Computed values

When a (100)-oriented tetragonal Zr₂TiGa₂ surface (space group P4/mbm) (7.0 Å thick) is calculated with PBEsol+DMFT, the largest lasting magnetic moment of any d shell in the paramagnetic regime is 0.676 Bohr magnetons, the maximum instantaneous local moment of a d shell is 1.735 Bohr magnetons and the mass enhancement factor is 1.251. When hexagonal Nb₄LiAlC₂ (space group P6̄m2) (in the unit cell of Nb₄ZnAlC₂) is calculated with PBEsol+DMFT, the largest lasting magnetic moment of any d shell in the paramagnetic regime is 0.139 Bohr magnetons, the maximum instantaneous local moment of a d shell is 1.710 Bohr magnetons and the mass enhancement factor is 1.095. When geikielite (magnesium metatitanate) is calculated with PBEsol+DMFT, the largest lasting magnetic moment of any d shell in the paramagnetic regime is 0.000 Bohr magnetons and the maximum instantaneous local moment of a d shell is 1.169 Bohr magnetons. We ran PBEsol+DMFT on tetragonal Co₃CuAl₂ (space group P4mm) (+1.5% isotropic strain within the (001) plane) and found that its largest lasting magnetic moment of any d shell in the paramagnetic regime is 0.644 Bohr magnetons, its maximum instantaneous local moment of a d shell is 1.503 Bohr magnetons and its mass enhancement factor is 2.077.